crystal & space group & theory & energy above the convex hull [meV atom⁻¹] & cohesive energy [eV/atom] & electronic DOS g(EF) [per eV per atom] & unrenormalized Sommerfeld coefficient γ0 [mJ/(mol K²)] & D_calc [g/cc] & formation energy per atom including spin-orbit coupling [eV/atom] \\
\hline
Y4RhSn8 & Pmm2 & r2SCAN & 34 & 4.34 & 0.42 & 13.0 & 7.07 & -0.645 \\